Computed values

crystal & space group & functional & result \\
\hline
LuO$_{9}$Ta$_{3}$ & Pnma, orthorhombic & r²SCAN & lattice vibrational entropy at 50 K 17 J/(mol K); lattice vibrational entropy at 100 K 62 J/(mol K); lattice vibrational entropy at 200 K 161 J/(mol K); lattice vibrational entropy at 298 K 248 J/(mol K); lattice vibrational entropy at 600 K 439 J/(mol K); lattice vibrational entropy at 1000 K 595 J/(mol K) \\
Sc4C2F3 & P-3m1 & r²SCAN+rVV10 & convex hull distance ΔE$_{hull}$ 49 meV atom⁻¹; cohesive energy E$_{c}$ 6.21 eV per atom; DOS at the Fermi level 0.29 per eV per atom; γ$_{band}$ 6.21 mJ/(mol K²); density ρ 3.74 g cm⁻³ \\